First-principles data

Crystal	Space group	Method	Remark	Result
Ba₂BiAlS₅	Cmc2₁	r²SCAN and r²SCAN+rVV10	signs depend on the cell's orientation	electronic contribution to the Pockels coefficient r51 -0.09 pm/V; electronic contribution to the Pockels coefficient r23 -0.66 pm/V; electronic contribution to the Pockels coefficient r33 -0.60 pm/V; electronic contribution to the Pockels coefficient r13 -0.08 pm/V; electronic contribution to the Pockels coefficient r42 -0.71 pm/V
Zn₂WMoN₄	P-6m2	r2SCAN	signs depend on the cell's orientation	electronic contribution to the Pockels coefficient r22 0.13 pm/V